Calculated properties

Q: What does r2SCAN give for La5Zn4In (space group P4/mmm)?
A: The 5s orbital population per In atom (occupied states) is 1.2, the occupied In 5s band centre relative to E_F is -5.24 eV, the 5p orbital population per In atom (occupied states) is 2.0 and the occupied In 5p band centre relative to E_F is -1.41 eV.

Q: What does r2SCAN give for Sr₂Pt₄AgSi₃ (space group P4̄m2, tetragonal)?
A: The 5d orbital population per Pt atom (occupied states) is 9.1, the occupied Pt 5d band centre relative to E_F is -3.78 eV, the 4d orbital population per Ag atom (occupied states) is 9.8, the occupied Ag 4d band centre relative to E_F is -4.98 eV, the 3p orbital population per Si atom (occupied states) is 3.0 and the occupied Si 3p band centre relative to E_F is -3.83 eV.

Q: What does r2SCAN give for MnS2 (space group Pnnm)?
A: The 3d orbital population per Mn atom (occupied states) is 5.3, the occupied Mn 3d band centre relative to E_F is -3.69 eV, the 3p orbital population per S atom (occupied states) is 4.6 and the occupied S 3p band centre relative to E_F is -3.75 eV.

Q: What does r2SCAN give for HfRhPtIn (space group F4̄3m, cubic)?
A: The 5s orbital population per In atom (occupied states) is 1.1, the occupied In 5s band centre relative to E_F is -7.04 eV, the 5p orbital population per In atom (occupied states) is 2.3 and the occupied In 5p band centre relative to E_F is -3.95 eV.